Simulation summary

* 53Al2O3·39B2O3·8P2O5 glass: r²SCAN (remark: a learned potential made the glass) εs 5.936
* Ag14AsAu in Amm2: r²SCAN avg. Bader vol. (Ag) 17.1 Å³, avg. Bader vol. (Au) 19.9 Å³, avg. Bader vol. (As) 18.9 Å³
* CaO12Ra4U3 in C2/m: r²SCAN+U formation enthalpy -3.4 eV/atom
* AsRuTa in F-43m, v(As) center: r²SCAN with HSE06 band edges unpaired electron count at charge +1 0.00, unpaired electron count at charge 0 1, unpaired electron count at charge -3 2
* MnS2 in P-3m1: r²SCAN+rVV10, by a search for non-collinear orders total magnetic moment allowing for noncollinear order 0.00 μB per formula unit
* CdCsSe3Tb in Cmcm, calculated at 600 K: r²SCAN+rVV10 phonon frequency below which 50% of the heat is carried for a grain size of 100 nm 41 cm-1, phonon frequency below which 90% of the heat is carried for a grain size of 100 nm 125 cm-1
* FeO6RuSb2 in Cm, -1.5% axial strain in the [100] direction: GGA-PBEsol electronic DOS in a window of about ±0.2 eV centered on the Fermi energy 0.654 states/eV per atom, spin polarization near the Fermi level -36.36 %, largest local magnetic moment (spin contribution) 3.667 Bohr magnetons, elastic strain energy 0.931 meV per atom, longitudinal stress in uniaxial tension (+) or compression (−) -1.458 GPa
* Y2AgZn4Al3 in P-4m2: r²SCAN principal EFG component Vzz at the Y site 3.82 ×10²¹ V/m², EFG asymmetry (Y) 0.28, principal EFG component Vzz at the Ag site -1.60 ×10²¹ V/m², EFG asymmetry (Ag) 0.00
* NiPt3 in P4/mmm, Sn at infinite dilution: r²SCAN (remark: it replaces Pt) enthalpy of solution at saturation 0.48 eV, ΔV on adding the solute 4.1 Å³ per solute atom
* Mo3IrAgAl3 in P3m1: r²SCAN phonon-limited basal-plane resistivity at 300 K 158.0 micro-ohm cm, ρc (phonon-limited, 300 K) 34.12 micro-ohm cm, EPC constant λ 0.554, electron mean free path (EMFP) at 300 K 4.208 nm
* In2SeTe in P-6m2, calculated at 300 K: r²SCAN+rVV10 size of cubic forces relative to harmonic forces in per cent for classical thermal motion 19, four-phonon percentage of the total scattering rate of heat-carrying phonons 15, coherence contribution to lattice thermal conductivity in percent 1
* CdNa2STe in P3m1: AMSET without the carriers' screening of phonons (r²SCAN's bands fitted to HSE06's, with spin-orbit coupling) polar optical phonon (POP) fraction of intrinsic hole scattering at 600 K 95 %, p-type power factor anisotropy at 600 K (AMSET, best-axis peak over worst-axis value at the same doping) 2.6, doping-optimised p-type AMSET power factor along the most favourable axis at 600 K 4.3 μW/(cm K²), AMSET-predicted p-type electrical conductivity at a carrier density of 10¹⁹ cm⁻³ and T = 600 K 11 S/cm, μh (p = 10¹⁹ cm⁻³, 600 K, AMSET) 7 cm²/Vs